tetragonal PbGeC2 in P-4m2; GGA-PBE; cell volume V 62.18 Å³; number of formula units Z 1
orthorhombic NaCu3F6 in Cmmm; r2SCAN+U; conventional cell volume (20 atoms) 246.4 Å³; volume per atom 12.32 Å³
cubic BaFeO3 in Pm-3m; PET-OMat-S (machine-learned potential); unit cell volume 65.30 Å³; number of formula units Z 1
tongbaite (chrome carbide); revTPSS; conventional cell volume 171.4 Å³; number of formula units Z 4
orthorhombic Ta2WMoC4 in Amm2; GGA-PBEsol; conventional cell volume 172.0 Å³; number of formula units Z 2; volume per atom 10.75 Å³
carobbiite (potassium fluoride); BEEF-vdW; volume of the conventional unit cell 165.8 Å³; number of atoms in the cell 8; volume per atom 20.72 Å³
tetragonal Y4Au3Zn in P4/mmm; PET-OMAD-S (machine-learned potential); cell volume V 177.8 Å³; number of formula units Z 1
δ-molybdenum mononitride in P63mc; revPBE; unit cell volume (16 atoms) 163.5 Å³
tetragonal TlPO3 (thallium metaphosphate) in P-421c; r²SCAN; cell volume V 646.0 Å³; number of atoms in the cell 40
tetragonal Bi2Cu2ScO4Te2 in I4/mmm; r2SCAN+rVV10; unit cell volume (22 atoms) 380.8 Å³; volume per atom 17.31 Å³
rhombohedral Mg2Cd2S3Se in R-3m; GGA-PBEsol; volume of the conventional unit cell (hexagonal axes) 462.5 Å³; number of atoms in the cell 24
rhombohedral In2Al5P3As4 in R3m; SCAN+rVV10; unit-cell volume (hexagonal axes, 42 atoms) 969.3 Å³; volume per atom 23.08 Å³
ZrGeSi4N8 in I-4; GGA-PBEsol; volume of the unit cell 302.0 Å³; number of atoms in the cell 28
orthorhombic ZnHg2SSe2 in Cmc21; PET-MAD-S 1.6 (machine-learned potential); cell volume (24 atoms) 622.1 Å³
InSe in I4/mcm; PET-OMAD-S (machine-learned potential); volume of the conventional unit cell 422.7 Å³; number of formula units Z 8; volume per atom 26.42 Å³
monoclinic Ag8SbP2 in C2/m; optPBE-vdW; unit cell volume (22 atoms) 431.7 Å³